Simulation summary

According to DFT (r2SCAN), SnCu<sub>6</sub>Sc<sub>12</sub> in Im-3, cubic has an absorption cross section per unit volume of a small sphere in water from 400 to 700 nm of 24 μm²/μm³ and an absorption cross section per unit volume of a small sphere in water from 700 to 1350 nm of 5.3 μm²/μm³.

According to DFT (r2SCAN), Rh<sub>3</sub>Co<sub>4</sub> in I4/mmm, tetragonal has an absorption cross section per unit volume of a small sphere in water from 400 to 700 nm of 11 μm²/μm³ and an absorption cross section per unit volume of a small sphere in water from 700 to 1350 nm of 2.8 μm²/μm³.

At the DFT (r2SCAN) level, Zn<sub>2</sub>CuPtMg<sub>2</sub>Sc<sub>2</sub> in P-4m2, tetragonal shows an absorption cross section per unit volume of a small sphere in water from 400 to 700 nm of 27 μm²/μm³ and an absorption cross section per unit volume of a small sphere in water from 700 to 1350 nm of 4.7 μm²/μm³.

At the DFT (r2SCAN) level, LaSi<sub>5</sub> in C2/m, monoclinic shows an absorption cross section per unit volume of a small sphere in water from 400 to 700 nm of 10 μm²/μm³ and an absorption cross section per unit volume of a small sphere in water from 700 to 1350 nm of 4.7 μm²/μm³.